Mg4Rh3Ir (R-3m) | optB88-vdW | formation enthalpy -0.48 eV/atom
TlSbB₂O₆ (Cc, No. 9) | r2SCAN | formation enthalpy -1.98 eV/atom
Sc₆GaP₂Se₃ (C2/m, No. 12) | r2SCAN | formation enthalpy -1.62 eV/atom
NaCoPO₄ (P2₁/c, No. 14) | r²SCAN+U | formation enthalpy -2.23 eV/atom
V₆GaSi (Amm2, No. 38) | r2SCAN | formation enthalpy -0.34 eV/atom
La₃Sb₂S (Fddd, No. 70) | r²SCAN+rVV10 | formation enthalpy -1.80 eV/atom
Sr₂In₃ (Cmce, No. 64) | r2SCAN | formation enthalpy -0.52 eV/atom
NiZn8 (I4/mmm) | r2SCAN | formation enthalpy -0.05 eV/atom
Cr₂Pt₉Zn (P4/mmm, No. 123) | r2SCAN | formation enthalpy -0.36 eV/atom
rock-salt HfN (Fm-3m) | r²SCAN+D3 | formation enthalpy -1.95 eV/atom; vs expt.: formation enthalpy = -88.2 kcal/mol, or -1.91 eV/atom (B1, 298 K)
NiAsO2 (P1) | r²SCAN+U | formation enthalpy -0.93 eV/atom
Zr₄Rh₄BiSb₃ (P-43m, No. 215) | vdW-DF3-opt1 | formation enthalpy -0.93 eV/atom